{"formula": "ordered Mg₀.₇₅Hg₀.₂₅O", "sg": "Cmmm", "case": "Al dopant on a Mg site, 2a position with (x, y, z) = (0, 0, 0)", "xc": "r²SCAN with HSE06 band edges", "transition level below conduction band (+1/0) [eV]": 0.01}
{"formula": "indium tellurate", "sg": "P321", "case": "Cr dopant on an In site, Wyckoff position 3f (0.71, 0, 0.5)", "xc": "DD-RSH-CAM", "remark": "further charges may be stable", "transition level below conduction band (+2/+1) [eV]": 3.74, "transition level above valence band (+1/0) [eV]": 1.33, "transition level below conduction band (+1/0) [eV]": 3.10}
{"formula": "cubic calcium fluoride", "case": "Cu interstitial", "xc": "r²SCAN with HSE06 band edges", "transition level below conduction band (+3/+2) [eV]": 9.24, "transition level above valence band (+2/+1) [eV]": 3.00, "transition level below conduction band (+2/+1) [eV]": 6.45, "transition level above valence band (+1/0) [eV]": 7.36, "transition level below conduction band (+1/0) [eV]": 2.09}